{"compound": "Ga2Al2BP5", "space_group": "R3m", "method": "GFN1-xTB (tight binding)", "lowest optical phonon at the zone centre (negative if imaginary) [cm⁻¹]": 52.87}